Simulation summary

DFT (PBEsol) gives Ge5Si5Sn2 (space group Pm) a volume of the unit cell (Z = 1) of 280.7 Å³.

r2SCAN meta-GGA gives Mo3VZr2 (space group R-3m) a volume of the unit cell (hexagonal axes, 18 atoms) of 320.2 Å³.

HSEsol gives Cu3Li7Na4SiTe9 (space group C2221) a volume of the unit cell of 2267 Å³ and a number of formula units Z of 4.

r2SCAN+rVV10 gives ClGeI (space group Pnma) a volume of the unit cell (Z = 4) of 362.5 Å³ and a volume per atom of 30.21 Å³.

r2SCAN meta-GGA gives AlCuRu2 (space group P4/mmm) a volume of the unit cell (4 atoms) of 51.62 Å³ and a volume per atom of 12.90 Å³.

r2SCAN+U gives NiMn2GeO6 (space group R3) a volume of the unit cell (hexagonal axes) of 292.5 Å³ and a number of formula units Z of 3.

DFT-LDA gives Fe2LaSn (space group P63/mmc) a volume of the unit cell (Z = 2) of 158.8 Å³.

PBE+D3 predicts that chalcopyrite AgGaSe2 (space group I-42d) has a volume of the unit cell (16 atoms) of 398.8 Å³.